formula; functional; drift velocity of electrons at 20 kV/cm [10⁷ cm/s]
defect chalcopyrite cadmium gallium telluride; ensemble Monte Carlo (on r2SCAN's valleys corrected by HSE06); 0.35